When orthorhombic Fe-Ni-Pt compound FeNi2Pt3 (space group Cmmm) is calculated with r2SCAN, the average volume of iron atoms by Bader partitioning is 9.4 Å³, the average volume of nickel atoms by Bader partitioning is 10.2 Å³ and the average volume of platinum atoms by Bader partitioning is 16.8 Å³.
When rhombohedral Ba-Sr-Zn-Ga compound BaSr2Zn2Ga2 (space group R-3m) is calculated with r²SCAN+rVV10, the average volume of barium atoms by Bader partitioning is 29.9 Å³, the average volume of strontium atoms by Bader partitioning is 33.1 Å³, the average volume of zinc atoms by Bader partitioning is 26.3 Å³ and the average volume of gallium atoms by Bader partitioning is 35.9 Å³.
We ran r2SCAN on BaNiO3-type barium titanium sulfide and found that its average volume of barium atoms by Bader partitioning is 26.6 Å³, its average volume of titanium atoms by Bader partitioning is 8.6 Å³ and its average volume of sulfur atoms by Bader partitioning is 27.0 Å³.
We ran r2SCAN on monoclinic Ni-Cu-In compound Ni6Cu5In (space group P2/m) and found that its average volume of nickel atoms by Bader partitioning is 11.5 Å³, its average volume of copper atoms by Bader partitioning is 11.2 Å³ and its average volume of indium atoms by Bader partitioning is 13.9 Å³.